DFT results

r²SCAN+U gives UInNaCl₆ [P3̄1c] a net moment per formula unit of 2.00 μB.
r²SCAN+rVV10 predicts that barium monouranate [I4₁/a] has a total magnetic moment per formula unit of 0.00 Bohr magnetons.
r²SCAN predicts that weberite-type TaY₃O₇ [C222₁] has a magnetic moment per formula unit of 0.00 μB.
r²SCAN+rVV10 gives Sr₄Sb₂O [I4mm] a total magnetic moment per formula unit of 0.00 μB.
r²SCAN+D4 predicts that CdBiO₂Cl [P2₁/m] has a magnetic moment of 0.00 μB/formula unit.
r²SCAN predicts that MnPdP [P-62m] has a magnetic moment of 0.00 μB/formula unit.
HSE06 predicts that tungstia [P6mm] has a magnetic moment per formula unit of 0.00 μB.
r²SCAN gives ZnHgRb₂F₆ [Fm3̄m] a magnetic moment of 0.00 μB/formula unit.
r²SCAN+U gives wolframite-type iron orthovanadate [P2/c] a magnetic moment per formula unit of 0.00 μB.
WC predicts that SnFe₆Ge₂Si₃ [P3m1] (remark: another spin order may be lower) has a total spin moment of 6.33 μB per formula unit.
r²SCAN gives MgZn3Ti2O8 [Cc] a magnetic moment per formula unit of 0.00 μB.
r²SCAN gives Fe₃Ge₂ [R3̄m] a total magnetic moment of 0.00 μB per formula unit.
r²SCAN+rVV10 predicts that V₂Li₆O₇ [P1̄] has a magnetic moment of 0.00 μB/formula unit.
r²SCAN+D4 predicts that Rh₂Nb₄Te₁₃ [C2/m] has a total magnetic moment of 0.00 μB per formula unit.
r²SCAN+rVV10 predicts that Li4NpO5 [I4/m] has a magnetic moment of 0.00 μB/formula unit.
r²SCAN gives UB [Amm2] a total magnetic moment per formula unit of 0.23 μB.
PBEsol predicts that SmSF [P4/nmm] (remark: other calculations of this phase find no net moment) has a magnetic moment per formula unit of 5.00 μB.
rev-vdW-DF2 gives ferric niobate [F222] a magnetic moment of 0.00 μB per formula unit.
PBE+U predicts that manganese(III) oxide hydroxide [P1] (remark: the magnetic order is undecided) has a net moment of 4.0 μB/formula unit.
OFR2 predicts that IrNi₃As₄S₄ [P1] has a total magnetic moment of 0.00 μB per formula unit.
HSEsol predicts that CsKPdAs2 [Cmcm] has a magnetic moment of 0.00 μB per formula unit.
PBEsol gives ZnMnAgAsTe₄ [I4̄] (remark: another spin order may be lower) a total spin moment of 5.00 μB/formula unit.
r²SCAN gives Ga₅La₅SrSiO₁₈ [P3] a total magnetic moment per formula unit of 0.00 μB.
r²SCAN+U predicts that CaV₂P₂O₈ [C2/c] has a total magnetic moment of 0.00 μB/formula unit.
r²SCAN+rVV10 predicts that SnMgCu₂Te₄ [I4̄2m] has a total magnetic moment per formula unit of 0.00 Bohr magnetons.
r²SCAN predicts that Zn₂Pd₄Pr [I4/mmm] (remark: 4f moments left out) has a magnetic moment of 0.00 μB/formula unit.
r²SCAN+U gives Mo₂NaRbO₄ [P6₃/mmc] a net magnetic moment of 0.00 μB/formula unit.
r²SCAN predicts that V₃LaO₉ [P6₃/m] has a total magnetic moment of 0.00 μB/formula unit.
r²SCAN+U gives Rb3WF6 [P4/mnc] a magnetic moment per formula unit of 3.0 μB.
r²SCAN gives Yb₈Li₂O₉ [R3̄m] a magnetic moment of 0.00 μB/formula unit.
r²SCAN gives K₃SiO₃NH₂ [P1̄] a total magnetic moment of 0.00 μB/formula unit.
BEEF-vdW gives Cs2LiMnI6 [P-3m1] (remark: another spin order may be lower) a magnetic moment of 4.0 μB/formula unit.